First-principles data

TlSe (Fm-3m) by a learned potential => height above the crystal of the lowest other structure that a search finds, as a learned potential, and not DFT, relaxes both -58 meV per atom